formula; space group; functional; formation energy [eV per atom]
BaNb15N20; Cm, No. 8; r²SCAN; -1.07
MgNi2Ga5; Immm, No. 71; r²SCAN; -0.21
Sc2NiAl; P4/mmm; PBEsol; -0.49
CrSnS2; P2/c; r²SCAN; -0.75
Ba4PtI4; C2/m, No. 12; r2SCAN+rVV10; -1.61
Eu4PdPt3; Pmm2, No. 25; r²SCAN; -0.96
MgSnSe2; P4/nmm; PBEsol; -0.81
Ba4Mo3O12(AsO4); C2, No. 5; r²SCAN; -2.54